Computed values

PBEsol run on Hf1 Nb2 O8 Ti1 (C222) (remark: another spin order may be lower) finished: total spin moment = 1.12 μB/formula unit
r2SCAN run on BaMo3O10 (P21/c) finished: total spin moment = 0.00 μB/formula unit
PBEsol run on B1 K1 Li2 O3 (Amm2) finished: total spin moment = 0.00 μB/formula unit
r2SCAN run on Co1 Li1 Nb1 O4 (P4322) finished: total spin moment = 0.00 μB/formula unit
r2SCAN run on Ag2 Al6 Co6 Cu1 Ir1 (I4mm) (remark: another spin order may be lower) finished: total spin moment = 9.22 μB/formula unit
r²SCAN+rVV10 run on K4 Se4 Sn1 (Pnma) finished: total spin moment = 0.00 μB/formula unit
r2SCAN run on RbCrGeS3 (P21/m) finished: total spin moment = 3.0 μB/formula unit
r²SCAN+rVV10 run on I1 Li1 Mn2 O6 (R3) (remark: another spin order may be lower) finished: total spin moment = 2.0 μB/formula unit